We ran r2SCAN+rVV10 on La$_2$SiN$_2$S$_2$ (C2/c, no. 15) and found that its unit cell volume (56 atoms) is 1133 Å³ and its volume per atom is 20.24 Å³. We ran DFT (r2SCAN) on Ti$_3$GaO (Cmcm, no. 63) and found that its unit cell volume (20 atoms) is 268.4 Å³. When Zr$_2$MnZn (P4/mmm, no. 123) is calculated with DFT (r2SCAN), the unit cell volume (Z = 1) is 69.20 Å³ and the volume per atom is 17.30 Å³. We ran DFT (r2SCAN) on GdPt$_5$B$_2$ (Cmc2$_1$, no. 36) and found that its unit cell volume is 480.0 Å³ and its number of formula units Z is 4. We ran PET-MAD-S 1.6 (machine-learned potential) on K$_2$LiP (Cmcm, no. 63) and found that its unit cell volume is 453.4 Å³, its number of formula units Z is 4 and its volume per atom is 28.33 Å³. When Ta$_2$MoGa (P4/mmm, no. 123) is calculated with DFT (LDA), the unit cell volume (Z = 1) is 63.72 Å³. We ran rigid-ion Morse (force field) on ordered Zr$_{0.5}$Ti$_{0.5}$O$_2$ (P2$_1$, no. 4) (remark: doubtful) and found that its unit cell volume (12 atoms) is 128.4 Å³. When Ba2PdO2Cl2 (I4/mmm) is calculated with DFT (PBE), the unit cell volume is 298.2 Å³ and the number of atoms in the cell is 14. We ran DFT (PBE) on CoCuAl2 (P-6m2) and found that its unit cell volume is 52.15 Å³, its number of atoms in the cell is 4 and its volume per atom is 13.04 Å³. We ran DFT (PBEsol) on BaMgCu$_2$ (R3m, no. 160) and found that its unit cell volume (hexagonal axes) is 292.3 Å³ and its number of formula units Z is 3. We ran DFT (r2SCAN) on LuH2S2Cl (P21/m) and found that its unit cell volume is 217.5 Å³ and its number of atoms in the cell is 12. We ran DFT (r2SCAN) on HfNb$_3$Mo$_2$C$_3$ (P3m1, no. 156) and found that its unit cell volume (9 atoms) is 124.2 Å³.